Computed values

We ran r2SCAN+rVV10 on ε-molybdenum(VI) oxide and found that its cell volume is 98.80 Å³ and its number of atoms in the cell is 8.